With PET-OMAD-S (machine-learned potential), we obtain for ordered Sn<sub>0.125</sub>Ge<sub>0.875</sub> (#38) a cell volume V of 387.9 Å³ and a number of atoms in the cell of 16.
With r2SCAN+rVV10, we obtain for Pr3Ga3Ge2O10S3 (P-62c) a unit-cell volume of 647.2 Å³, a number of atoms in the cell of 42 and a volume per atom of 15.41 Å³.
With r²SCAN, we obtain for CoFeP (#189) a cell volume (9 atoms) of 96.75 Å³.
With PET-OMat-S+D3(BJ) (machine-learned potential), we obtain for α-arsenic(III) telluride a volume of the conventional unit cell of 550.8 Å³ and a number of formula units Z of 4.
Calculations on ZnSnO<sub>3</sub> (zinc metastannate) (#12) with SevenNet-l3i5 (machine-learned potential) yield a cell volume V of 285.7 Å³ and a number of formula units Z of 4.
With PET-OMAD-S (machine-learned potential), we obtain for MgHg2ZnS4 (P3m1) a unit cell volume of 184.2 Å³ and a number of formula units Z of 1.
Calculations on VZr<sub>2</sub>B<sub>4</sub> (#71) with r²SCAN yield a unit cell volume (14 atoms) of 154.5 Å³.
With r²SCAN, we obtain for Pt<sub>2</sub>IrHf (#123) a unit cell volume of 63.08 Å³ and a number of formula units Z of 1.
Calculations on Al<sub>2</sub>SrGe<sub>2</sub>O<sub>8</sub> (#147) with rigid-ion Morse (force field) yield a cell volume (Z = 1) of 187.1 Å³.
With GGA-PBE, we obtain for 4H-zinc(II) sulfide a volume of the conventional unit cell of 161.8 Å³ and a number of atoms in the cell of 8.
With Stillinger-Weber (force field), we obtain for HgCd<sub>2</sub>S<sub>2</sub>Se (#156) a volume of the unit cell (6 atoms) of 155.1 Å³.
Calculations on MoCsSb (#176) with r2SCAN+rVV10 yield a volume of the conventional unit cell of 638.3 Å³ and a number of formula units Z of 6.
With HSE06+D3, we obtain for Al<sub>2</sub>CuTlTe<sub>4</sub> (#38) a cell volume V of 470.2 Å³, a number of formula units Z of 2 and a volume per atom of 29.39 Å³.
With r2SCAN+U, we obtain for VAlO<sub>3</sub> (#2) a unit cell volume of 103.7 Å³, a number of atoms in the cell of 10 and a volume per atom of 10.37 Å³.
With GGA-PBEsol, we obtain for YRbSe<sub>2</sub> (#166) a volume of the unit cell (hexagonal axes) of 355.6 Å³, a number of formula units Z of 3 and a volume per atom of 29.63 Å³.
Calculations on B<sub>2</sub>AsBi (#160) with LDA yield a cell volume V (hexagonal axes, 24 atoms) of 393.5 Å³ and a volume per atom of 16.40 Å³.
With optB88-vdW, we obtain for monoclinic Sn2SSeTe2 (Pm) a volume of the conventional unit cell of 177.2 Å³, a number of formula units Z of 1 and a volume per atom of 29.53 Å³.
Calculations on PbS (lead sulphide) (#194) with PET-OMat-S (machine-learned potential) yield a unit cell volume of 109.8 Å³ and a number of formula units Z of 2.
With HSEsol, we obtain for MgAl6GeN8 (P21) a volume of the unit cell of 674.6 Å³, a number of atoms in the cell of 64 and a volume per atom of 10.54 Å³.
Calculations on In<sub>4</sub>NP<sub>2</sub>Bi (#156) with TM yield a unit cell volume (Z = 1) of 201.3 Å³.
Calculations on CsMg4As3 (P4/mmm) with r²SCAN yield a cell volume V of 216.2 Å³ and a number of formula units Z of 1.
With GGA-PBE, we obtain for Ho4CoCd (F-43m) a volume of the unit cell (96 atoms) of 2386 Å³.
Calculations on Hg3ZnSe2Te2 (R3m) with Stillinger-Weber (force field) yield a unit cell volume (hexagonal axes) of 701.8 Å³ and a number of formula units Z of 3.
Calculations on Ag2In2Se3S (Pm) with PET-OMat-S (machine-learned potential) yield a unit-cell volume of 226.7 Å³ and a number of formula units Z of 1.
With r²SCAN, we obtain for CaIn15Sn4 (P4/mmm) a unit cell volume (20 atoms) of 532.6 Å³ and a volume per atom of 26.63 Å³.
Calculations on TlInAs2 (P4/mmm) with PET-MAD-S 1.6 (machine-learned potential) yield a cell volume V of 102.1 Å³ and a number of formula units Z of 1.
Calculations on In2ZrTi (P4mm) with rev-vdW-DF2 yield a unit cell volume (4 atoms) of 86.49 Å³.
With GGA-PBEsol, we obtain for MnNb (#65) a unit-cell volume of 56.07 Å³ and a number of atoms in the cell of 4.
With r²SCAN, we obtain for zinc-blende SiGe (F-43m) a unit-cell volume of 171.2 Å³ and a number of formula units Z of 4.
With r²SCAN, we obtain for Ba<sub>2</sub>PO<sub>3</sub>N (#62) a unit-cell volume (Z = 4) of 449.1 Å³ and a volume per atom of 16.04 Å³.
Calculations on Mo<sub>3</sub>WSeTe<sub>7</sub> (#6) with PBE+D3(BJ) yield a cell volume of 284.0 Å³ and a number of formula units Z of 1.
With SevenNet-l3i5 (machine-learned potential), we obtain for Pd<sub>3</sub>Ir<sub>2</sub> (#166) a unit cell volume (hexagonal axes, 15 atoms) of 227.3 Å³ and a volume per atom of 15.16 Å³.